compound & symmetry & theory & remark & ΔE‡_diss from H$_{2}$(g) (r²SCAN) [eV] & transition-state (TS) energy for H$_{2}$ splitting at the r2SCAN level [eV] \\
\hline
(001) intermetallic RhPdAuIn₂ surface & P2/m & DFT (r2SCAN) & on the PdIn side of (001), next to Pd & 0.75 & 0.75 \\